First-principles data

We ran r²SCAN on the Mg-Zr-Au compound MgZr$_{2}$Au$_{2}$ [P4/mbm] and found that its energy above hull is 17 meV/atom, its cohesive energy is 4.52 eV/atom, its states at Fermi level is 0.62 per eV per atom, its unenhanced Sommerfeld coefficient is 7.30 mJ/(mol K²), its density is 9.71 g/cm³ and its formation energy with spin-orbit coupling is -0.575 eV/atom. We ran r²SCAN on the zirconium niobium carbide Zr$_{2}$Nb$_{2}$C$_{3}$ [C2/m] and found that its energy above hull is 0.0 meV/atom, its cohesive energy is 7.56 eV/atom, its states at Fermi level is 0.30 per eV per atom, its unenhanced Sommerfeld coefficient is 4.90 mJ/(mol K²) and its density is 6.95 g/cm³. We ran r²SCAN on the scandium niobium silicide Sc$_{2}$Nb$_{3}$Si$_{3}$ [Amm2] and found that its energy above hull is 25 meV/atom, its cohesive energy is 5.91 eV/atom, its states at Fermi level is 0.39 per eV per atom, its unenhanced Sommerfeld coefficient is 7.28 mJ/(mol K²) and its density is 5.43 g/cm³. We ran r²SCAN on the barium gallium germanide Ba$_{8}$GaGe$_{2}$ [C2/m] and found that its energy above hull is 50 meV/atom, its cohesive energy is 2.84 eV/atom, its states at Fermi level is 0.28 per eV per atom, its unenhanced Sommerfeld coefficient is 7.4 mJ/(mol K²) and its density is 4.62 g/cm³. When Dy3AlC [Pm-3m] is calculated with r²SCAN, the energy above hull is 0.0 meV/atom, the states at Fermi level is 0.12 per eV per atom, the unenhanced Sommerfeld coefficient is 1.40 mJ/(mol K²) and the density is 7.56 g/cm³. We ran r²SCAN on the palladium silver germanide Pd$_{7}$AgGe$_{2}$ [I4/mmm] and found that its energy above hull is 33 meV/atom, its cohesive energy is 4.27 eV/atom, its states at Fermi level is 0.31 per eV per atom, its unenhanced Sommerfeld coefficient is 7.3 mJ/(mol K²) and its density is 10.35 g/cm³. When the Y-Pd-Pt compound YPd$_{4}$Pt [C2/m] is calculated with r²SCAN, the energy above hull is 30 meV/atom, the cohesive energy is 4.97 eV/atom, the states at Fermi level is 0.41 per eV per atom, the unenhanced Sommerfeld coefficient is 5.82 mJ/(mol K²), the density is 11.91 g/cm³ and the formation energy with spin-orbit coupling is -0.595 eV/atom. We ran r²SCAN on ScMgCo4B4 [P4/mmm] and found that its energy above hull is 21 meV/atom, its cohesive energy is 5.32 eV/atom, its states at Fermi level is 0.45 per eV per atom, its unenhanced Sommerfeld coefficient is 10.7 mJ/(mol K²) and its density is 5.86 g/cm³.